Formula  Space group  Theory  Result
PtFeSc2  P4/mmm  DFT-r2SCAN  average Bader charge of Sc 1.51 e; average Bader charge of Fe -1.26 e; average Bader charge of Pt -1.76 e
Ru2GeSb  Pmc21  DFT-r2SCAN  average Bader charge of Ru -0.32 e; average Bader charge of Ge 0.24 e; average Bader charge of Sb 0.40 e
Cu3Au6Ga2  P-1  DFT-r2SCAN  average Bader charge of Cu 0.27 e; average Bader charge of Au -0.35 e; average Bader charge of Ga 0.64 e
Pd2Co2O7  Fd-3m  r2SCAN+U  average Bader charge of Co 1.53 e; average Bader charge of Pd 1.54 e; average Bader charge of O -0.88 e
Y4P3Te  P63/mmc  DFT-r2SCAN  average Bader charge of Y 1.81 e; average Bader charge of P -1.95 e; average Bader charge of Te -1.37 e
Nb15Mo  Cmmm  DFT-r2SCAN  average Bader charge of Nb 0.05 e; average Bader charge of Mo -0.75 e
Ni3MnMg2  P63/mmc  DFT-r2SCAN  average Bader charge of Mg 1.57 e; average Bader charge of Mn 0.03 e; average Bader charge of Ni -1.06 e
Ga3AuLa2  Pmm2  DFT-r2SCAN  average Bader charge of La 1.54 e; average Bader charge of Au -1.30 e; average Bader charge of Ga -0.59 e
weberite-type NbGd3O7  Cmcm  DFT-r2SCAN  average Bader charge of Gd 2.18 e; average Bader charge of Nb 2.90 e; average Bader charge of O -1.35 e
C13H16S5  P21  r2SCAN+rVV10  average Bader charge of C -0.11 e; average Bader charge of H 0.02 e; average Bader charge of S 0.24 e
Au2Gd4O9  Pbcn  DFT-r2SCAN  average Bader charge of Gd 2.18 e; average Bader charge of Au 1.04 e; average Bader charge of O -1.20 e
trigonal LuH3  -  DFT-r2SCAN  average Bader charge of Lu 1.91 e; average Bader charge of H -0.64 e
In2TeSe4  I4/m  r2SCAN+rVV10  average Bader charge of In 1.14 e; average Bader charge of Te 0.43 e; average Bader charge of Se -0.68 e
PuBr3Cl  Imma  r2SCAN+rVV10  average Bader charge of Pu 2.09 e; average Bader charge of Br -0.49 e; average Bader charge of Cl -0.62 e
Na3VOS3  Cmc21  DFT-r2SCAN  average Bader charge of Na 0.88 e; average Bader charge of V 1.81 e; average Bader charge of O -1.07 e; average Bader charge of S -1.12 e
Pt7Li  Fm-3m  DFT-r2SCAN  average Bader charge of Li 0.87 e; average Bader charge of Pt -0.12 e
InPtSb  F-43m  DFT-r2SCAN  average Bader charge of Pt -1.12 e; average Bader charge of In 0.79 e; average Bader charge of Sb 0.33 e
MgSeO4  Cmce  DFT-r2SCAN  average Bader charge of Mg 1.80 e; average Bader charge of Se 3.03 e; average Bader charge of O -1.21 e
Ga3Ag2La3  Cmcm  DFT-r2SCAN  average Bader charge of La 1.39 e; average Bader charge of Ag -0.85 e; average Bader charge of Ga -0.82 e
Ag4La  I4/mmm  DFT-r2SCAN  average Bader charge of La 1.57 e; average Bader charge of Ag -0.39 e
GaSe2  Pm  r2SCAN+rVV10  average Bader charge of Ga 1.07 e; average Bader charge of Se -0.53 e
Os2NiNa3O9  P-3m1  r2SCAN+U  average Bader charge of Na 0.91 e; average Bader charge of Ni 1.48 e; average Bader charge of Os 2.68 e; average Bader charge of O -1.06 e
NaTlPb2I6  R3  r2SCAN+rVV10  average Bader charge of Na 0.87 e; average Bader charge of Tl 0.60 e; average Bader charge of Pb 1.03 e; average Bader charge of I -0.59 e
Tl3Bi2SbSe6  C2/m  r2SCAN+rVV10  average Bader charge of Tl 0.55 e; average Bader charge of Bi 1.14 e; average Bader charge of Sb 1.02 e; average Bader charge of Se -0.82 e